Calculated properties

| crystal | space group | theory | remark | result |
|---|---|---|---|---|
| CdLaSbO | P4/nmm, no. 129 | HSE06 | - | conventional cell volume 184.6 Å³; number of formula units Z 2 |
| Al2Ga2B2AsP5 | C2, no. 5 | HSE06 | - | conventional cell volume 420.7 Å³; number of atoms in the cell 24 |
| Rh2O3(II)-type indium oxide | - | PET-MAD-S 1.6 (machine-learned potential) | - | conventional cell volume 246.5 Å³; number of formula units Z 4 |
| Al3Ag | P4/mmm, no. 123 | MACE-MPA-0 (machine-learned potential) | - | conventional cell volume 66.71 Å³; number of atoms in the cell 4 |
| B2 VFe | - | rSCAN | doubtful | conventional cell volume 25.17 Å³; number of atoms in the cell 2 |
| InNi2Sb | Pmn2_1, no. 31 | GGA-PBE | - | conventional cell volume 137.2 Å³; number of formula units Z 2 |
| Pb3Ge2S3Se2 | R3m, no. 160 | HSE06 | - | conventional cell volume (hexagonal axes, Z = 3) 758.9 Å³ |
| Rb4Sm3NpS8 | R-3m | r²SCAN+rVV10 | - | conventional cell volume (hexagonal axes, 48 atoms) 1357 Å³ |